DFT results

La5 S1 Sb4 [No. 87] / r²SCAN+rVV10 / elastic constant (C16) 20.1 GPa
Ag1 B1 O2 [No. 9] / r2SCAN / elastic constant (C46) -6.7 GPa
P1 Ta1 [No. 109] / r2SCAN / elastic constant (C11) 380 GPa / elastic constant (C12) 165 GPa / elastic constant (C13) 137 GPa / elastic constant (C33) 312 GPa / elastic constant (C44) 123 GPa / elastic constant (C66) 204 GPa
Ga3 Ge1 Ni1 Y1 [No. 107] / r2SCAN / elastic constant (C11) 159 GPa / elastic constant (C12) 46.6 GPa / elastic constant (C13) 71.2 GPa / elastic constant (C33) 140 GPa / elastic constant (C44) 44.9 GPa / elastic constant (C66) 45.8 GPa
C1 La4 N1 [No. 10] / r²SCAN+rVV10 / elastic constant (C11) 94.6 GPa / elastic constant (C12) 34.3 GPa / elastic constant (C13) 19.6 GPa / elastic constant (C22) 98.5 GPa / elastic constant (C23) 11.9 GPa / elastic constant (C33) 64.9 GPa
Cr2 Mo1 O8 [No. 8] / r²SCAN+U+rVV10 / elastic constant (C44) 20.6 GPa / elastic constant (C55) 29.5 GPa / elastic constant (C66) 63.6 GPa / elastic constant (C15) -10.3 GPa / elastic constant (C25) 1.6 GPa / elastic constant (C35) 5.4 GPa
Sb1 Zn2 [No. 12] / r2SCAN (remark: elastically unstable) / elastic constant (C46) -9.5 GPa
KGaCr2O8 [C2/m] / r2SCAN / elastic constant (C11) 53.2 GPa / elastic constant (C12) 28.3 GPa / elastic constant (C13) 8.7 GPa / elastic constant (C22) 144 GPa / elastic constant (C23) 27.1 GPa / elastic constant (C33) 48.7 GPa
Hf2 Nb3 Si4 [No. 14] / r2SCAN / elastic constant (C11) 329 GPa / elastic constant (C12) 127 GPa / elastic constant (C13) 96.3 GPa / elastic constant (C22) 336 GPa / elastic constant (C23) 93.4 GPa / elastic constant (C33) 356 GPa
C₄H₁₀N₃O₅P [No. 2] / r²SCAN+rVV10 / elastic constant (C11) 31.7 GPa / elastic constant (C12) 13.7 GPa / elastic constant (C13) 13.3 GPa / elastic constant (C22) 33.1 GPa / elastic constant (C23) 22.2 GPa / elastic constant (C33) 27.1 GPa
disodium rhodizonate (NaC₃O₃) / r2SCAN / elastic constant (C11) 80.3 GPa / elastic constant (C12) 11.2 GPa / elastic constant (C13) 16.0 GPa / elastic constant (C22) 41.5 GPa / elastic constant (C23) 12.4 GPa / elastic constant (C33) 72.5 GPa
Cu1 Rh6 Zn5 [No. 71] / r2SCAN / elastic constant (C44) 115 GPa / elastic constant (C55) 43.5 GPa / elastic constant (C66) 116 GPa
SrPdAlSi2 [I-4m2] / r2SCAN / elastic constant (C11) 162 GPa / elastic constant (C12) 51.7 GPa / elastic constant (C13) 58.4 GPa / elastic constant (C33) 187 GPa / elastic constant (C44) 64.8 GPa / elastic constant (C66) 42.7 GPa
Ge1 S4 Sr2 [No. 11] / r²SCAN+rVV10 / elastic constant (C46) -4.3 GPa
CaPt4Ge12 [Im-3] / r2SCAN / elastic constant (C11) 156 GPa / elastic constant (C12) 90.9 GPa / elastic constant (C44) 6.6 GPa
Al4 Au1 Pd3 [No. 146] / r2SCAN / elastic constant (C15) 1.1 GPa